{"compound": "CaMn2Bi2", "space_group": "P21/m", "method": "r2SCAN", "remark": "not the ground state", "total spin moment [μB per formula unit]": 7.62}
{"compound": "Ta₃Pd₇Au₂", "space_group": "I4/mmm", "method": "r2SCAN", "total spin moment [μB/formula unit]": 0.00}
{"compound": "RbBrCl", "space_group": "I4/mmm", "method": "r²SCAN+rVV10", "total spin moment [μB per formula unit]": 0.00}
{"compound": "Sr2Au3In4", "space_group": "P-62m", "method": "r2SCAN", "total magnetic moment [μB per formula unit]": 0.00}
{"compound": "MgMnAu2", "space_group": "Fm-3m", "method": "r2SCAN", "remark": "the magnetic order is undecided", "net moment per formula unit [μB]": 4.3}
{"compound": "Mn₅AlB₄", "space_group": "Pmmm", "method": "r2SCAN", "net moment [μB/formula unit]": 0.00}
{"compound": "Ba₆Ca₂Ru₃TaO₁₈", "space_group": "P3m1", "method": "r2SCAN", "magnetic moment [μB/formula unit]": 0.00}
{"compound": "PbGe₂O₆", "space_group": "P4₂/mnm", "method": "r2SCAN", "total spin moment [μB/formula unit]": 0.00}
{"compound": "Ru₃Ni₃P₄", "space_group": "Pmm2", "method": "r2SCAN", "remark": "another spin order may be lower", "net moment per formula unit [μB]": 1.03}
{"compound": "Fe₃Al₈", "space_group": "C2/c", "method": "r2SCAN", "magnetic moment [μB per formula unit]": 0.00}
{"compound": "murashkoite (FeP)", "method": "r2SCAN", "magnetic moment per formula unit [μB]": 0.00}
{"compound": "Zr₆Pd₅Pt", "space_group": "P1̄", "method": "r2SCAN", "magnetic moment [μB/formula unit]": 0.00}
{"compound": "Y₂ThRu₂", "space_group": "C2/c", "method": "r2SCAN", "net moment per formula unit [μB]": 0.00}
{"compound": "Cu₂HfO₃", "space_group": "Cm", "method": "HSE06", "net moment [μB/formula unit]": 0.00}
{"compound": "GaAlSb₂", "space_group": "I4̄2d", "method": "HSE06", "total spin moment per formula unit [μB]": 0.00}
{"compound": "Sr7CaIr2O12", "space_group": "R32", "method": "r2SCAN", "total magnetic moment [μB per formula unit]": 2.00}
{"compound": "VB2", "space_group": "I41/amd", "method": "PBE", "magnetic moment [μB per formula unit]": 0.00}
{"compound": "CrSiTe₃", "space_group": "R3̄", "method": "HSE06+D3(BJ)", "magnetic moment [μB/formula unit]": 3.0}
{"compound": "LiGa₂Ge₂", "space_group": "I4̄2d", "method": "r2SCAN", "total magnetic moment per formula unit [μB]": 0.00}
{"compound": "ZnCo₂S₄", "space_group": "Fd3̄m", "method": "r2SCAN", "magnetic moment [μB per formula unit]": 0.00}
{"compound": "TaRu₃Co₂Al₄", "space_group": "Amm2", "method": "HSE06", "remark": "another spin order may be lower", "net magnetic moment per f.u. [μB]": 0.84}
{"compound": "NdRuHgSi", "space_group": "P4/nmm", "method": "r2SCAN", "remark": "4f moments left out", "magnetic moment [μB per formula unit]": 0.00}
{"compound": "Ag₂TiSnO₆", "space_group": "Cmmm", "method": "r²SCAN+rVV10", "net moment per formula unit [μB]": 0.00}
{"compound": "Zn₂ZrO₄", "space_group": "R3̄m", "method": "r²SCAN+rVV10", "total spin moment [μB/formula unit]": 0.00}